| Compound | Symmetry | Functional | Onset of direct absorption at 1 per μm [eV] | Theoretical onset above band gap [eV] | Onset of direct absorption at 10 per μm [eV] | Direct absorption at 589 nm [per μm] | Efficiency of an ideal solar cell 0.5 μm thick by direct absorption [%] |
|---|---|---|---|---|---|---|---|
| Cs3SrPb2F9 (cesium strontium lead fluoride) | P-3m1, No. 164 | r²SCAN shifted to the HSE06 gap | 5.37 | 0.10 | 5.46 | 0.00 | 0.0 |
| RbAg2Br3 | Cmcm | r²SCAN+rVV10 shifted to the HSE06 gap | 3.27 | 0.09 | 4.19 | 0.00 | 2.3 |
| TlCaBr3 (thallium calcium bromide) | Cmcm, No. 63 | r²SCAN+rVV10 shifted to the HSE06 gap | 4.75 | 0.22 | 5.34 | 0.00 | 0.0 |
| C11H7BF9N3 | P21 | r²SCAN+rVV10 shifted to the HSE06 gap | 5.11 | 0.01 | 5.12 | 0.00 | 0.0 |
| KBaPuO4 | I4mm | r²SCAN shifted to the HSE06 gap | 3.18 | 0.45 | 3.64 | 0.00 | 1.9 |
| Sr2V2O7 (strontium pyrovanadate) | Cmc2_1, No. 36 | r²SCAN shifted to the HSE06 gap | 3.52 | 0.71 | 3.76 | 0.00 | 0.9 |
| C8H14O10S2 | P21 | r²SCAN+rVV10 shifted to the HSE06 gap | 6.39 | 0.12 | 7.97 | 0.00 | 0.0 |
| CsZn2SbBr8 | R-3, No. 148 | r²SCAN+rVV10 shifted to the HSE06 gap | 3.69 | 0.19 | 3.81 | 0.00 | 0.6 |